Q: What does HSE give for As on the Al site (As_Al) in non-crystalline lanthanum-aluminum-oxygen (20 at.% La, 20 at.% Al and 60 at.% O) (remark: this method failed its lab check; a learned potential made the glass)?
A: The σ of ε(+2/+1) − E_VBM over sites is 0.27 eV, the σ of ε(+1/0) − E_VBM over sites is 0.24 eV, the σ of ε(0/-1) − E_VBM over sites is 0.18 eV and the σ of ε(+2/0) − E_VBM over sites is 0.24 eV.

Task: estimate the HSE result for interstitial F in amorphous Al3O3N (remark: this method failed its lab check in oxides; a learned potential made the glass; the carrier often lies away from the defect).
Answer: σ of ε(0/-1) − E_VBM over sites 0.41 eV

Q: What does HSE give for Sr on the Zn site (Sr_Zn) in non-crystalline indium-gallium-zinc-oxygen (14.3 at.% In, 14.3 at.% Ga, 14.3 at.% Zn and 57.1 at.% O) (remark: this method failed its lab check; a learned potential made the glass; the carrier often lies away from the defect)?
A: The σ of ε(+1/0) − E_VBM over sites is 0.18 eV.

Task: estimate the HSE result for the Ni interstitial (Ni_i) in non-crystalline silicon-oxygen (33.3 at.% Si and 66.7 at.% O) (remark: this method failed its lab check; a learned potential made the glass; HSE06 spreads holes too much in silica).
Answer: σ of ε(+2/+1) − E_VBM over sites 0.35 eV and σ of ε(+1/0) − E_VBM over sites 0.48 eV

Task: estimate the HSE result for Sb on Si's site in amorphous ZrSiO4 (remark: this method failed its lab check; a learned potential made the glass).
Answer: σ of ε(+1/0) − E_VBM over sites 0.27 eV, σ of ε(0/-1) − E_VBM over sites 0.22 eV and σ of ε(+1/-1) − E_VBM over sites 0.23 eV